According to r2SCAN+rVV10, rhombohedral perovskite CsGeBr3(11-20) surface (Br termination above CsGeBr) has a surface relaxation Δz of the outer Br atoms (relative to the slab center, outward positive) of -0.27 Å.

According to r2SCAN, Ca3Zn(010) surface (Cmcm, no. 63) (Ca termination above 2 Ca) has a surface relaxation Δz of the outer Ca atoms (relative to the slab center, outward positive) of -0.13 Å.

At the r2SCAN+U+rVV10 level, the (101) surface of C6H12N2NiO6 (P21) (ending in H (out of CH) over OH3 (out of CONH3), H, half a plane of H, H, CN (out of CONH3), CN, CH, 2 H, C (out of CH) and Ni) shows a surface relaxation Δz of the outer H atoms (relative to the slab center, outward positive) of -1.45 Å.